HSE06+D3 predicts that substitutional O on the Cl site (site 3 of 3) in TiN3Cl3 (space group P-1) (O doping level: 8.33%) has a computed HOMO-LUMO energy gap ΔEHL of 2.408 eV, a cell spin magnetic moment of 1 μ_B and a maximum site-projected spin moment of 0.442 μ_B.
DFT-PBEsol gives neutral interstitial H in ordered InAs0.4Sb0.6 (space group Cm) (cell size N_atoms = 30) a computed HOMO-LUMO energy gap ΔEHL of 0.000 eV.